Simulation summary

PBEsol predicts that CsCl-type AgLi (Pm-3m) has a unit cell volume of 30.27 Å³ and a number of formula units Z of 1.

r²SCAN+rVV10 gives Rb2GeSbS4I (P21) a unit cell volume (18 atoms) of 568.6 Å³.

PBEsol predicts that Ir3PdSi4 (Pm) has a unit cell volume of 113.7 Å³ and a number of formula units Z of 1.

PET-OMAD-S (machine-learned potential) gives HfZr2SiC4 (P3m1) a unit cell volume of 116.8 Å³ and a number of atoms in the cell of 8.

r2SCAN gives NiMgO3 (Pnma) a unit cell volume (Z = 4) of 175.4 Å³.

r2SCAN predicts that Cu3PO4 (P-43m) has a unit cell volume (Z = 1) of 89.38 Å³.

r2SCAN predicts that PdCoGe (Pnma) has a unit cell volume (Z = 4) of 160.4 Å³ and a volume per atom of 13.37 Å³.

PBEsol predicts that Bi2SbAsS6Se2 (P1) has a unit cell volume of 342.7 Å³ and a number of formula units Z of 1.

HSE06 predicts that FeSb2O4 (P4_2/mbc) has a unit cell volume (Z = 4) of 449.4 Å³.

MACE-MPA-0 (machine-learned potential) predicts that VBiLi2O6 (P4/m) has a unit cell volume (10 atoms) of 117.1 Å³.

PBEsol gives Sn4HgS5 (R-3m) a unit cell volume (hexagonal axes, Z = 3) of 689.3 Å³.

PBEsol predicts that In4Ag6AuNi (Cm) has a unit cell volume of 424.0 Å³ and a number of atoms in the cell of 24.

PET-OMat-S (machine-learned potential) predicts that PbSiC2 (P63mc) has a unit cell volume of 115.0 Å³ and a number of atoms in the cell of 8.

r2SCAN predicts that AcGaO3 (R-3c) has a unit cell volume (hexagonal axes) of 369.6 Å³, a number of formula units Z of 6 and a volume per atom of 12.32 Å³.

LDA predicts that rock salt PbSe has a unit cell volume of 216.3 Å³, a number of formula units Z of 4 and a volume per atom of 27.04 Å³.

OFR2 gives Na2CdGe2Se6 (Cc) a unit cell volume (Z = 4) of 1184 Å³.

PBEsol gives WAgO3 (Pm-3m) a unit cell volume of 59.10 Å³, a number of formula units Z of 1 and a volume per atom of 11.82 Å³.

r2SCAN gives InPt3Sb2 (Cmcm) a unit cell volume of 492.0 Å³ and a number of atoms in the cell of 24.

PET-OMat-S (machine-learned potential) predicts that YAgCuIn (F-43m) has a unit cell volume of 318.6 Å³ and a number of atoms in the cell of 16.

rev-vdW-DF2 predicts that Sr2CuO3 (Immm) has a unit cell volume of 174.2 Å³ and a number of atoms in the cell of 12.

PBEsol predicts that Na2AgBi (Cmcm) has a unit cell volume (Z = 4) of 428.0 Å³.

r2SCAN predicts that MnMoCl5 (C2/c) has a unit cell volume (28 atoms) of 749.2 Å³ and a volume per atom of 26.76 Å³.

PBEsol predicts that Ru4OsCrV6 (Immm) has a unit cell volume of 310.6 Å³ and a number of formula units Z of 2.

r²SCAN+rVV10 gives NbLiNa2Se4 (C2) a unit cell volume (32 atoms) of 745.3 Å³.

r2SCAN predicts that Y7B (Pmma) has a unit cell volume (64 atoms) of 1905 Å³.

PBEsol gives AgIrS4 (P2/m) a unit cell volume of 108.7 Å³, a number of atoms in the cell of 6 and a volume per atom of 18.11 Å³.

AM05 gives Mn2SrGe2 (Fmmm) (remark: doubtful: it relaxed to a cell whose proportions differ from the given one's by over 8%) a unit cell volume of 361.9 Å³ and a number of atoms in the cell of 20.

PET-MAD-S 1.6 (machine-learned potential) predicts that LaAu4 (I4/mmm) has a unit cell volume (10 atoms) of 216.4 Å³.

PBEsol predicts that Cu2Mg2Ba (I4/mmm) has a unit cell volume (10 atoms) of 227.2 Å³.

r2SCAN predicts that ZrCuSiAs-type ZnLaAsO has a unit cell volume (8 atoms) of 152.4 Å³.

r²SCAN+rVV10 gives PtCdSeO6 (P-31c) a unit cell volume (18 atoms) of 208.6 Å³.

r²SCAN+rVV10 predicts that FeCoZnCuS4 (Pc) has a unit cell volume of 291.7 Å³ and a number of formula units Z of 2.